Al5P4Sb in I-4m2 by LC-ωPBE → unit cell volume (20 atoms) 429.4 Å³
Nb2ReS3Se3 in P3m1 by rev-vdW-DF2 → unit cell volume 176.1 Å³, number of formula units Z 1